According to r²SCAN-L, Cu2GaRuSc4 (R-3m) (remark: doubtful: it includes the strain energy of another functional's geometry) has a formation energy of -0.48 eV/atom.
At the DFT-r2SCAN level, AuCuLa2Mg4 (Amm2) shows a formation energy of -0.36 eV/atom.
According to PET-OMAD-S (machine-learned potential), GaInNa2Se4 (I-4) has a formation energy of -0.79 eV/atom.
According to r²SCAN+D3(BJ), Hf2S6V (R-3) has a formation energy of -1.57 eV/atom.
At the DFT-HSE06 level, La2RuSe (R-3m) shows a formation energy of -1.08 eV/atom.
According to DFT-r2SCAN, AsRh6Sn3Sr (P-6m2) has a formation energy of -0.57 eV/atom.
According to DFT-r2SCAN, Ge6Ir4Sr (I-42m) has a formation energy of -0.47 eV/atom.
According to DFT-HSE06, CuV (Pm-3m) has a formation energy of 0.35 eV/atom.
At the DFT-r2SCAN level, Pd4SnTe (Cmcm) shows a formation energy of -0.36 eV/atom.
At the r²SCAN+rVV10 level, GeK2Se3 (P-1) shows a formation energy of -1.01 eV/atom.
According to r²SCAN+D3(BJ), InPS2Se2 (C2) has a formation energy of -0.46 eV/atom.
At the DFT (LDA) level, ordered W0.5Mo0.5O3 (P4/mmm) (remark: doubtful: it includes the strain energy of another functional's geometry) shows a formation energy of -2.34 eV/atom.
According to DFT-HSE06, MoO6Sc2 (I-42m) has a formation energy of -2.92 eV/atom.
At the r²SCAN+rVV10 level, K3MnTe6Zr2 (C2/m) shows a formation energy of -1.09 eV/atom.
At the DFT-r2SCAN level, Hf2SiAs3 (P-4m2) shows a formation energy of -0.80 eV/atom.
According to r²SCAN+rVV10, spinel Al2MgS4 has a formation energy of -1.40 eV/atom.
At the SCAN level, NbMo3Se5Te3 (P3m1) (remark: doubtful: it includes the strain energy of another functional's geometry) shows a formation energy of -0.55 eV/atom.
At the DFT-HSE06 level, Al3NiY3Zn2 (P-62m) (remark: doubtful: it includes the strain energy of another functional's geometry) shows a formation energy of -0.59 eV/atom.
According to DFT-r2SCAN, C2SiTi (P3m1) (remark: doubtful: it includes the strain energy of another functional's geometry) has a formation energy of -0.26 eV/atom.
According to DFT-PBEsol, CdMnSe2 (P-6m2) ((4,4) superlattice) (remark: not the ground state) has a formation energy of -0.34 eV/atom.
At the DFT-PBEsol level, N3NbTaV (P3m1) shows a formation energy of -1.33 eV/atom.
According to r²SCAN+U, F2Li2O4PV (P2_1/c) has a formation energy of -2.77 eV/atom.
At the DFT-PBEsol level, AlCuTi2 (P2_1/m) shows a formation energy of -0.21 eV/atom.
At the DFT-r2SCAN level, YPd4Cu3 (P4/mmm) shows a formation energy of -0.41 eV/atom.